Calculated properties

| formula | symmetry | theory | result |
|---|---|---|---|
| GeSe | Pmn21 | optB86b-vdW | cell volume V (4 atoms) 90.76 Å³; volume per atom 22.69 Å³ |
| kiddcreekite (Cu6SnWS8) | - | MACE-MPA-0 (machine-learned potential) | cell volume V (64 atoms) 1284 Å³; volume per atom 20.06 Å³ |
| ScPtGe2As5 | P-1 | r2SCAN+rVV10 | cell volume V (Z = 8) 1549 Å³ |
| PbSn2I6 | P-31m | HSE06 | cell volume V (9 atoms) 419.2 Å³ |
| Mo5Pt3 | Cmmm | HSE06 | cell volume V (16 atoms) 240.7 Å³ |
| YIrN2 | R-3m | r²SCAN | cell volume V (hexagonal axes, 12 atoms) 138.8 Å³ |
| NbMo8 | I4/mmm | GGA-PBEsol | cell volume V (Z = 2) 279.8 Å³; volume per atom 15.54 Å³ |
| AgCuBr6 | R-3 | LDA | cell volume V (hexagonal axes, Z = 3) 573.6 Å³ |
| MgHg3Se3Te | P3m1 | r²SCAN | cell volume V 241.6 Å³; number of formula units Z 1; volume per atom 30.20 Å³ |
| InAsS4 | I-4 | PET-OMat-S (machine-learned potential) | cell volume V 336.9 Å³; number of formula units Z 2 |
| Sc3InN4 | C2/c | r²SCAN | cell volume V 376.9 Å³; number of atoms in the cell 32 |
| T′-Nd2CuO4 | - | r2SCANh | cell volume V 190.4 Å³; number of formula units Z 2; volume per atom 13.60 Å³ |
| ZrReGe | P-62m | r²SCAN | cell volume V (9 atoms) 150.1 Å³ |
| Ca2SmIr | Cmcm | GGA-PBEsol | cell volume V 458.9 Å³; number of atoms in the cell 16 |
| Ti3Ga2 | R-3m | PET-OMat-S (machine-learned potential) | cell volume V (hexagonal axes, Z = 3) 243.9 Å³ |
| Ni2VSi3 | P-4m2 | AM05 | cell volume V (Z = 1) 78.46 Å³ |